Simulation summary

With r2SCAN, we obtain for tetragonal Ni9SnGe2 [P4/mmm, No. 123] an atomic volume of 12 Å3/atom.
Calculations on monoclinic Nb2SiTe4 [P2/m, No. 10] with r2SCAN+rVV10 yield an atomic volume of 26 Å3/atom.
With r2SCAN+U, we obtain for rhombohedral Rb2Pu(BO3)2 [R-3m, No. 166] an atomic volume of 15 Å3/atom.
With r2SCAN, we obtain for monoclinic La2PdAu2 [C2/m, No. 12] an atomic volume of 25 Å3/atom.